First-principles data

When a K vacancy in wadeite (K2ZrSi3O9) is calculated with DD-RSH-CAM (remark: further charges may be stable), the transition level above valence band (0/-1) is 2.50 eV and the transition level below conduction band (0/-1) is 6.62 eV.
We ran r2SCAN with HSE06 band edges on an In vacancy in Cu2HgIn2S5 (copper mercury indium sulfide) in #8 (2a (0.79, 0, 0.81)) (remark: further charges may be stable) and found that its transition level above valence band (-2/-3) is 0.50 eV and its transition level below conduction band (-2/-3) is 0.24 eV.
When a native Si interstitial in pyrochlore-type scandium pyrosilicate is calculated with DD-RSH-CAM (remark: further charges may be stable), the transition level above valence band (+4/+2) is 4.94 eV, the transition level below conduction band (+4/+2) is 2.31 eV, the transition level above valence band (+2/0) is 6.06 eV and the transition level below conduction band (+2/0) is 1.19 eV.
We ran HSE on substitutional Ge on the B site in CoBO3 in #167 and found that its transition level above valence band (+1/0) is 0.86 eV and its transition level below conduction band (+1/0) is 2.40 eV.
We ran HSE on B on Ge's site in Ca2Ge in Fm-3m and found that its transition level above valence band (+1/0) is 0.45 eV, its transition level below conduction band (+1/0) is 0.58 eV, its transition level above valence band (0/-1) is 0.87 eV and its transition level below conduction band (0/-1) is 0.16 eV.
We ran HSE on H in an interstitial position in Ti2RhIrAs2 (titanium rhodium iridium arsenide) in #6 and found that its transition level above valence band (+1/-1) is 1.06 eV and its transition level below conduction band (+1/-1) is 0.66 eV.
When N on O's site in Ca3MgO4 in Cmmm (site 4h at 0.26 0 0.5) is calculated with r2SCAN with HSE06 band edges (remark: further charges may be stable), the transition level above valence band (+2/0) is 1.12 eV, the transition level below conduction band (+2/0) is 4.49 eV, the transition level above valence band (0/-1) is 2.46 eV and the transition level below conduction band (0/-1) is 3.16 eV.
When F on Se's site in Mg3TeSe2 in Cc (site 4a at 0.39 0.25 0.63) is calculated with HSE, the transition level above valence band (+1/0) is 2.59 eV, the transition level below conduction band (+1/0) is 0.66 eV, the transition level above valence band (0/-1) is 2.63 eV and the transition level below conduction band (0/-1) is 0.62 eV.
We ran r2SCAN with HSE06 band edges on a Mg vacancy in magnesium selenate in #62 and found that its transition level above valence band (+4/+2) is 0.25 eV, its transition level below conduction band (+4/+2) is 5.38 eV, its transition level above valence band (+2/+1) is 0.60 eV, its transition level below conduction band (+2/+1) is 5.03 eV, its transition level above valence band (-1/-2) is 2.60 eV and its transition level below conduction band (-1/-2) is 3.02 eV.
We ran r²SCAN on a defect pair of substitutional O on the P site and a Ga vacancy in zinc-blende gallium monophosphide and found that its transition level above valence band (0/-1) is 0.35 eV and its transition level above valence band (-1/-2) is 0.62 eV.
When a Mo vacancy in molybdenum sulfoselenide in #164 is calculated with HSE (remark: further charges may be stable), the transition level above valence band (0/-1) is 0.30 eV, the transition level below conduction band (0/-1) is 0.99 eV, the transition level above valence band (-1/-2) is 0.96 eV and the transition level below conduction band (-1/-2) is 0.34 eV.
We ran HSE on Sc on Zr's site in amorphous ZrO2 (mean over sites) (remark: this method failed its lab check; a learned potential made the glass) and found that its transition level above valence band (0/-1) is 1.04 eV and its transition level below conduction band (0/-1) is 4.17 eV.
We ran HSE on substitutional Zr on the Sc site in Sr2ScGaS5 (strontium scandium gallium sulfide) in #36 (remark: further charges may be stable) and found that its transition level above valence band (+1/0) is 2.43 eV and its transition level below conduction band (+1/0) is 0.50 eV.
We ran r2SCAN with HSE06 band edges on substitutional Cr on the Y site in gamma-YPS and found that its transition level above valence band (-1/-2) is 6.59 eV.
We ran r2SCAN with HSE06 band edges on a Cu vacancy in Y3CuO6 (yttrium copper oxide) in #2 and found that its transition level above valence band (+3/+2) is 0.69 eV, its transition level below conduction band (+3/+2) is 1.57 eV, its transition level above valence band (+2/+1) is 0.89 eV and its transition level below conduction band (+2/+1) is 1.37 eV.
When Ho on Sr's site in strontianite (SrCO3) in Pnma is calculated with r2SCAN with HSE06 band edges (remark: 4f levels left out), the transition level above valence band (+1/-1) is 4.52 eV and the transition level below conduction band (+1/-1) is 1.93 eV.
When substitutional N on the Te site in YCuTeS in #14 is calculated with HSE, the transition level above valence band (0/-1) is 0.01 eV and the transition level below conduction band (0/-1) is 1.12 eV.
When F on O's site in HfZrO4 in Pc (an ordered alloy) is calculated with r²SCAN, the transition level above valence band (+1/0) is 4.44 eV and the transition level above valence band (0/-1) is 4.52 eV.
When substitutional N on the O site in Mg3ZnO4 (magnesium zinc oxide) in #215 is calculated with r2SCAN with HSE06 band edges, the transition level above valence band (0/-1) is 2.87 eV and the transition level below conduction band (0/-1) is 1.58 eV.
We ran DD-RSH-CAM on substitutional W on the Nb site in NbSbO4 in #33 and found that its transition level above valence band (+1/0) is 3.02 eV, its transition level below conduction band (+1/0) is 1.28 eV, its transition level above valence band (0/-1) is 3.58 eV and its transition level below conduction band (0/-1) is 0.72 eV.
When an O vacancy in lanthanum calcium oxoborate in #8 (2a (0.17, 0, 0.08)) is calculated with DD-RSH-CAM (remark: further charges may be stable), the transition level above valence band (-1/-2) is 7.59 eV and the transition level below conduction band (-1/-2) is 0.47 eV.
We ran HSE on substitutional N on the O site in strontium orthogermanate in #33 (4a (0.25, 0.51, 0.36)) and found that its transition level above valence band (+3/+2) is 0.69 eV, its transition level below conduction band (+3/+2) is 4.78 eV, its transition level above valence band (0/-1) is 2.58 eV and its transition level below conduction band (0/-1) is 2.89 eV.
We ran DD-RSH-CAM on antisite F on the O sublattice in Lu(SeO3)F in #11 (2e (0.08, 0.25, 0.47)) and found that its transition level above valence band (+1/0) is 3.54 eV, its transition level below conduction band (+1/0) is 3.94 eV, its transition level above valence band (0/-1) is 4.67 eV and its transition level below conduction band (0/-1) is 2.81 eV.
When substitutional vanadium on the Ga site in Sr2LaGaO5 (strontium lanthanum gallium oxide) in #69 is calculated with r2SCAN with HSE06 band edges, the transition level above valence band (-1/-2) is 4.51 eV and the transition level below conduction band (-1/-2) is 0.48 eV.